formula	symmetry	method	result
rhombohedral In2Ga2SbAs3	R3m	r²SCAN	conventional cell volume (hexagonal axes) 651.7 Å³; number of atoms in the cell 24
hexagonal Na2MgSn	P6_3/mmc	r²SCAN	conventional cell volume (8 atoms) 220.5 Å³
tetragonal Zn2STe	I-42d	PBEsol	conventional cell volume 370.6 Å³; number of formula units Z 4; volume per atom 23.16 Å³
cubic Y2AgSn	Fm-3m	r²SCAN-L	conventional cell volume 402.4 Å³; number of formula units Z 4